Computed values

orthorhombic GaZnLa (101) [Pnma, no. 62] was studied in RPBE (remark: on (101), nearest to Ga), where its RPBE dissociative adsorption energy of N<sub>2</sub> (adjacent fragments) equals -0.56 eV.